{"compound": "Ir-Pt-Co compound Ir3PtCo2", "space_group": "P3m1, no. 156", "method": "TASK", "electronic density of states near the Fermi level (within about 0.4 eV) [states/eV per atom]": 0.946, "spin polarization near the Fermi level [%]": -18.08, "largest on-site spin moment [Bohr magnetons]": 2.073}